Simulation summary

Within MACE-MPA-0+D3(BJ) (machine-learned potential), CSbO3 in R-3m is found to have a maximum phonon frequency at Γ (simulation cell) of 1440 cm^-1.

Within DFT-r2SCAN, Zn4Se3SF4 in P1 is found to have a maximum phonon frequency at Γ (simulation cell) of 515.5 cm^-1 and an energy relative to the composition-weighted average of ZnSeF and ZnSF in their C2 forms of 1.982 meV/atom.

Within DFT-r2SCAN, RbAsH in P-1 is found to have a maximum phonon frequency at Γ (simulation cell) of 2030 cm^-1.

Within DFT-r2SCAN, fluorite-type PtAl2 in Fm-3m is found to have a maximum phonon frequency at Γ (simulation cell) of 321.9 cm^-1.

Within r²SCAN+D3(BJ), MoN2 in P6422 is found to have a maximum phonon frequency at Γ (simulation cell) of 1139 cm^-1.

Within DFT-PBEsol, MgZn2STe2 in Imm2 is found to have a maximum phonon frequency at Γ (simulation cell) of 328.7 cm^-1.

Within MACE-MPA-0 (machine-learned potential), TiVCr2N4 in P2/m is found to have a maximum phonon frequency at Γ (simulation cell) of 524.8 cm^-1 and an energy difference ΔE with respect to the Pmmm ordered configuration of -1.979 meV/atom.

Ag6NbSbSe6Te2 in R3m was studied in MACE-MPA-0 (machine-learned potential), where its maximum phonon frequency at Γ (simulation cell) equals 264.3 cm^-1 and its energy relative to the composition-weighted average of Ag3NbSe3Te and Ag3SbSe3Te in their R3m forms equals 0.364 meV/atom.

NaLi2MoO3F3 in R3 was studied in DFT-HSE06, where its maximum phonon frequency at Γ (simulation cell) equals 954.5 cm^-1 and its energy relative to the composition-weighted average of Na3MoO3F3 and Li3MoO3F3 in their R3 forms equals -1.188 meV/atom.

Within r²SCAN+rVV10, GeTiO3 in P21/m is found to have a maximum phonon frequency at Γ (simulation cell) of 815.6 cm^-1.

Li2ReBr6 in R-3 was studied in r²SCAN+rVV10 (remark: not the ground state), where its maximum phonon frequency at Γ (simulation cell) equals 276.6 cm^-1 and its maximum local spin moment equals 2.202 μ_B.

Within DFT-r2SCAN, Zn2Si in Fm-3m is found to have a maximum phonon frequency at Γ (simulation cell) of 239.6 cm^-1, a Poisson's ratio (Voigt–Reuss–Hill average) of 0.332, a longitudinal sound velocity vl (polycrystalline) of 4.837 km/s, a polycrystalline shear wave velocity of 2.424 km/s and a Debye temperature derived from elastic moduli of 317.6 K.

Within HSE06+D3(BJ), Au2Se2BrCl in P1 is found to have a maximum phonon frequency at Γ (simulation cell) of 339.5 cm^-1 and an energy relative to the composition-weighted average of AuSeCl and AuSeBr in their P-1 forms of 0.547 meV/atom.

Zn2GeSiSb4 in I-4 was studied in DFT (LDA), where its maximum phonon frequency at Γ (simulation cell) equals 336.1 cm^-1.

Within rVV10+SOC, a 2D sheet of WO2F2 is found to have a maximum phonon frequency at Γ (simulation cell) of 908.4 cm^-1.

Within DFT-r2SCAN, Fe2AlV in Cmmm is found to have a maximum phonon frequency at Γ (simulation cell) of 430.8 cm^-1.